First-principles data

* MoB3P5 (space group P3m1): DFT (r2SCAN) magnetic moment per formula unit 0.00 μB
* W6RuC7 (space group P-6m2): DFT (r2SCAN) magnetic moment per formula unit 0.00 μB
* PtVO4 (space group Cmmm): r²SCAN+U magnetic moment per formula unit 0.00 μB
* Y3CuGeSe7 (space group P6_3): DFT (r2SCAN) magnetic moment per formula unit 0.00 μB
* Li13Zn11N12 (space group P3m1): DFT (r2SCAN) magnetic moment per formula unit 0.00 μB
* BaSrCo3O5 (space group Amm2): DFT (r2SCAN) (remark: doubtful: it relaxed to a cell whose proportions differ from the given one's by over 8%; another spin order may be lower) magnetic moment per formula unit 5.42 μB
* MgMo(OH)6 (space group P1): r²SCAN+U+rVV10 (remark: the magnetic order is undecided) magnetic moment per formula unit 2.00 μB
* Li3ZrNbTe2O12 (space group P1): r²SCANh magnetic moment per formula unit 0.00 μB
* FePt2Rh (space group I-4m2): DFT-LDA (remark: another spin order may be lower) magnetic moment per formula unit 3.24 μB
* YCuAlP (space group P-4m2): r²SCAN+rVV10 magnetic moment per formula unit 0.00 μB
* Ac2Ag3Al5 (space group P4mm): DFT (PBEsol) magnetic moment per formula unit 0.00 μB
* UAlGe2 (space group P4/mmm): revTPSS magnetic moment per formula unit 0.00 μB
* Na2Pt3Ga5 (space group Ibam): DFT (r2SCAN) magnetic moment per formula unit 0.00 μB
* BeSO4 (space group I-4): r²SCAN+rVV10 magnetic moment per formula unit 0.00 μB
* Rb3Fe2Cl9 (space group P63mc): HSE06+D3 magnetic moment per formula unit 0.00 μB
* cubic Ti2C: DFT (r2SCAN) magnetic moment per formula unit 0.00 μB